formula  space group  method  result
YAgZn₄  F-43m  r2SCAN  V_zz(Y) 0.00 ×10²¹ V/m²; V_zz(Ag) 0.00 ×10²¹ V/m²; V_zz(Zn) -1.26 ×10²¹ V/m²; Zn quadrupolar asymmetry parameter η_Q 0.00; Zn quadrupolar coupling constant C_Q (absolute value) 3.72 MHz; Zn NQR frequency ν_NQR (highest line) 1.12 MHz
Sc₂OCl₂  C2/m  r2SCAN+rVV10  E_exf 14.1 meV/Å^2; E_exfol/atom 31 meV/atom; IE (monolayer) 4.60 eV; electron affinity E_EA of the free-standing monolayer 4.24 eV